When LaIrO3 [Pnma] (at 600 K) is calculated with DFT-r2SCAN, the phonon thermal conductivity along the a axis is 3.7 W/(m K), the lattice thermal conductivity along the b axis is 3.0 W/(m K) and the c-axis lattice thermal conductivity is 3.1 W/(m K).
When CrSe<sub>4</sub>Te [C2/m] (T/K = 600) is calculated with r2SCAN+rVV10, the phonon thermal conductivity along the a axis is 1.7 W/(m K), the lattice thermal conductivity along the b axis is 6.4 W/(m K) and the c-axis lattice thermal conductivity is 5.4 W/(m K).
When IS<sub>8</sub>Si<sub>2</sub>Tb<sub>3</sub> [C2/c] (T/K = 600) is calculated with DFT-r2SCAN, the phonon thermal conductivity is 0.52 W/(m K), the κ<sub>L</sub> (isotopically pure) is 0.53 W/(m K), the lattice thermal conductivity at a crystallite size of 100 nm is 0.50 W/(m K), the phonon thermal diffusivity D<sub>ph</sub> is 0.30 mm²/s, the isochoric heat capacity Cv is 1.77 MJ/(m³ K) and the heat-capacity-weighted anharmonic linewidth (% of frequency) is 7.4.
When tetragonal O<sub>3</sub>PbV (T/K = 300) is calculated with r2SCAN+U, the phonon thermal conductivity along the a axis is 13 W/(m K), the lattice thermal conductivity along the b axis is 13 W/(m K) and the c-axis lattice thermal conductivity is 7.8 W/(m K).
When IrNiO<sub>6</sub>Sb [P4<sub>2</sub>nm] (T/K = 600) is calculated with r2SCAN+U, the phonon thermal conductivity is 13 W/(m K), the κ<sub>L</sub> (isotopically pure) is 13 W/(m K), the lattice thermal conductivity at a crystallite size of 100 nm is 8.0 W/(m K), the phonon thermal diffusivity D<sub>ph</sub> is 3.8 mm²/s, the isochoric heat capacity Cv is 3.48 MJ/(m³ K) and the heat-capacity-weighted anharmonic linewidth (% of frequency) is 1.8.
We ran DFT-r2SCAN on B20 GeRu (T/K = 600) and found that its phonon thermal conductivity is 4.4 W/(m K), its κ<sub>L</sub> (isotopically pure) is 4.5 W/(m K), its lattice thermal conductivity at a crystallite size of 100 nm is 3.4 W/(m K), its phonon thermal diffusivity D<sub>ph</sub> is 1.6 mm²/s, its isochoric heat capacity Cv is 2.84 MJ/(m³ K) and its heat-capacity-weighted anharmonic linewidth (% of frequency) is 1.6.
When D019 Fe3Ge [P63/mmc] (at 600 K) is calculated with DFT-r2SCAN (remark: metallic, and in good metals electrons carry most of the heat; by PBEsol, their part is 39 W/(m K) at 300 K; the lattice part leaves out scattering by electrons, so may be too high), the phonon thermal conductivity is 2.4 W/(m K), the κ<sub>L</sub> (isotopically pure) is 2.4 W/(m K), the lattice thermal conductivity at a crystallite size of 100 nm is 2.3 W/(m K), the phonon thermal diffusivity D<sub>ph</sub> is 0.73 mm²/s, the isochoric heat capacity Cv is 3.32 MJ/(m³ K) and the heat-capacity-weighted anharmonic linewidth (% of frequency) is 4.3.
We ran DFT-r2SCAN on magnesium hafnium nitride (MgHfN<sub>2</sub>) [R-3m] (T/K = 300) and found that its phonon thermal conductivity along the a axis is 21 W/(m K), its lattice thermal conductivity along the b axis is 21 W/(m K) and its c-axis lattice thermal conductivity is 12 W/(m K).
We ran DFT-r2SCAN on BO<sub>9</sub>Sm<sub>3</sub>W [P6<sub>3</sub>] (T/K = 300) and found that its phonon thermal conductivity is 3.0 W/(m K), its κ<sub>L</sub> (isotopically pure) is 3.1 W/(m K), its lattice thermal conductivity at a crystallite size of 100 nm is 2.2 W/(m K), its phonon thermal diffusivity D<sub>ph</sub> is 1.2 mm²/s, its isochoric heat capacity Cv is 2.42 MJ/(m³ K) and its heat-capacity-weighted anharmonic linewidth (% of frequency) is 2.4.
When MnSc2VO6 [P1] (at 300 K) is calculated with r2SCAN+U, the phonon thermal conductivity is 7.5 W/(m K), the κ<sub>L</sub> (isotopically pure) is 7.5 W/(m K), the lattice thermal conductivity at a crystallite size of 100 nm is 4.7 W/(m K), the phonon thermal diffusivity D<sub>ph</sub> is 2.6 mm²/s, the isochoric heat capacity Cv is 2.87 MJ/(m³ K) and the heat-capacity-weighted anharmonic linewidth (% of frequency) is 2.1.
We ran DFT-r2SCAN on D022 Al<sub>3</sub>V [I4/mmm] (T/K = 300) (remark: metallic, and in good metals electrons carry most of the heat; the lattice part leaves out scattering by electrons, so may be too high) and found that its phonon thermal conductivity along the a axis is 51 W/(m K), its lattice thermal conductivity along the b axis is 51 W/(m K) and its c-axis lattice thermal conductivity is 27 W/(m K).
We ran DFT-r2SCAN on Ca3Ce2ZrN6 [C2/m] (at 300 K) and found that its phonon thermal conductivity is 6.2 W/(m K), its κ<sub>L</sub> (isotopically pure) is 6.2 W/(m K), its lattice thermal conductivity at a crystallite size of 100 nm is 4.1 W/(m K), its phonon thermal diffusivity D<sub>ph</sub> is 2.6 mm²/s, its isochoric heat capacity Cv is 2.36 MJ/(m³ K) and its heat-capacity-weighted anharmonic linewidth (% of frequency) is 3.4.